Task: estimate the TM result for Hf4RhZn (P4/mmm, no. 123).
Answer: volume of the conventional unit cell (6 atoms) 112.1 Å³ and volume per atom 18.69 Å³

Q: What does DFT-PBE give for zinc-blende niobium nitride (F-43m, no. 216)?
A: The volume of the conventional unit cell (Z = 4) is 108.1 Å³.